DFT (r2SCAN) gives ScBiS3 [R3c] a 50 K vibrational entropy of 21.5 J/(mol K), a 100 K vibrational entropy of 58.5 J/(mol K), a 200 K vibrational entropy of 122.0 J/(mol K), a 298 K vibrational entropy of 166.0 J/(mol K), a 600 K vibrational entropy of 250.0 J/(mol K) and a 1000 K vibrational entropy of 313.0 J/(mol K).

DFT (r2SCAN) predicts that GaNi9Sb2 [P4/mmm] has an energy above the convex hull of 13 meV atom⁻¹, a cohesive energy of 4.31 eV per atom, a density of states at the Fermi level of 0.38 per eV per atom, a band-structure Sommerfeld coefficient γ_band of 10.7 mJ/(mol K²), a theoretical density of 9.67 g/cm3 and a DFT+SOC formation energy of -0.162 eV per atom.

harmonic phonons (r2SCAN+U, with PBEsol+U's Born charges) gives Mg4VO5 [R-3m] a largest imaginary phonon frequency (r2SCAN+U, reported as negative, 0 if none) of 0 cm-1, a maximum phonon frequency ω_max calculated with r²SCAN+U of 711 cm-1, a r²SCAN+U mean phonon frequency ⟨ω⟩ of 391 cm-1, a high-to-low edge ratio of the lowest vibrational band gap in r2SCAN with a Hubbard U correction (1 if no gap exists) of 1, a vibrational zero-point energy at the r2SCAN+U level of 72.8 meV atom⁻¹ and a lattice vibrational entropy at 298 K from r²SCAN+U harmonic phonons of 140 J/(mol K).

DFT (r2SCAN) predicts that GaTi3C [Pmmm] has an energy above the convex hull of 112 meV atom⁻¹, a cohesive energy of 5.55 eV per atom, a density of states at the Fermi level of 0.54 per eV per atom, a band-structure Sommerfeld coefficient γ_band of 6.40 mJ/(mol K²) and a theoretical density of 5.21 g/cm3.